Computed values

According to r²SCAN, Pd₉TaZn₂ in P4/mmm has a reflectance (450 nm) of 61 %, a reflectance (550 nm) of 67 %, a reflectance (633 nm) of 64 % and a reflectance (650 nm) of 63 %.

According to r²SCAN, Ta3W in P4/mmm has a reflectance (450 nm) of 47 %, a reflectance (550 nm) of 45 %, a reflectance (633 nm) of 46 % and a reflectance (650 nm) of 48 %.